First-principles data

[r²SCAN] potassium lithium telluride KLiTe (#62): lowest zone-center optical phonon frequency (negative if imaginary) = 52.72 cm-1, relative permittivity εr (electronic contribution, averaged over directions) = 4.293, mean long-wavelength refractive index = 2.072
[GGA-PBEsol] black orthorhombic CsPbI3, (001) biaxial strain, ε = +1%: lowest zone-center optical phonon frequency (negative if imaginary) = 16.42 cm-1
[PET-OMat-S (machine-learned potential)] strontium cobalt fluoride SrCoF6 (#166), +2.25% [1-100] uniaxial strain, lateral dimensions fixed: lowest zone-center optical phonon frequency (negative if imaginary) = -37.80 cm-1
[GGA-PBEsol] Rh-Cu-In compound RhCu2In (#119): lowest zone-center optical phonon frequency (negative if imaginary) = 142.6 cm-1
[SevenNet-0 (machine-learned potential)] Ce6IrO12 (R-3): lowest zone-center optical phonon frequency (negative if imaginary) = 88.45 cm-1
[GAM] Hg3ZnSeTe3 (Pmm2): lowest zone-center optical phonon frequency (negative if imaginary) = 16.96 cm-1
[MACE-MPA-0 (machine-learned potential)] Ba-Pt-Cd-Sn compound BaPtCdSn2 (#44): lowest zone-center optical phonon frequency (negative if imaginary) = 41.31 cm-1
[PET-MAD-S 1.6 (machine-learned potential)] Cd4SSeTe2 (R3m), -1% biaxial strain in the (0001) plane: lowest zone-center optical phonon frequency (negative if imaginary) = 25.32 cm-1